When Ba₂CuAgO₈ (barium copper silver oxide) [P1] is calculated with PBEsol (remark: doubtful: it relaxed to a cell whose proportions differ from the given one's by over 8%), the bulk modulus is 49 GPa. We ran AM05 on Mn₂CuGe (manganese copper germanide) [P4/mmm] (up-down-up-down spin configuration) and found that its total magnetic moment per atom is 0.00 μB per atom. We ran HSEsol on Mo₆GeSi₂ [P6̄2m] and found that its density of states within about 0.2 eV of the Fermi energy is 0.378 states/eV per atom. We ran HSE06 on a neutral vacancy on the rubidium sublattice (V_Rb) in RbGeBr₂I [P2₁/m] (30-atom host supercell) and found that its average nearest-neighbor outward relaxation at the defect site is 0.014 Å and its largest displacement of a host atom is 0.822 Å. We ran r²SCAN on SrVOF₅ [Pbcm] and found that its high-frequency dielectric constant is 2.56, its index of refraction (n) is 1.60, its birefringence magnitude is 0.010, its sub-gap reflectivity R is 0.053, its electronic dipole polarizability is 8.78 Å³ per formula unit and its wavenumber of the highest-lying longitudinal polar phonon is 1101 cm^-1. We ran r²SCAN on BaAuZn₂Ga intermetallic [Imm2] and found that its reflectivity for light of wavelength 450 nm is 62 %, its reflectivity for light of wavelength 550 nm is 60 %, its reflectivity for light of wavelength 633 nm is 71 % and its reflectivity for light of wavelength 650 nm is 71 %. When a hydrogen interstitial (Hᵢ) in Cu₂CdGeTe₃S [Cm] (at the defect's most favorable μ limit) is calculated with r2SCAN+rVV10 with HSE06 band edges (remark: further charges may be stable), the formation energy for EF in the middle of the band gap is 1.65 eV. We ran r²SCAN on CsAc(TeO₃)₂ [C2/c] and found that its Vzz(Cs) is -11.4 ×10²¹ V/m², its asymmetry parameter η of the Cs EFG tensor is 0.30, its magnitude of e²qQ/h at the Cs site is 0.949 MHz, its Cs NQR frequency ν_NQR (highest line) is 0.202 MHz, its Vzz(Ac) is 20.5 ×10²¹ V/m² and its asymmetry parameter η of the Ac EFG tensor is 0.85.